First-principles data

Formula	Space group	Method	Remark	Result
ordered ScSe0.2S0.8	No. 71	r2SCAN+D3(BJ)	-	unit cell volume (20 atoms) 357.4 Å³; volume per atom 17.87 Å³
FeWCoNi intermetallic	No. 67	EAM (force field)	doubtful: it relaxed to a cell whose proportions differ from the given one's by over 8%	cell volume V 201.3 Å³; number of formula units Z 4; volume per atom 12.58 Å³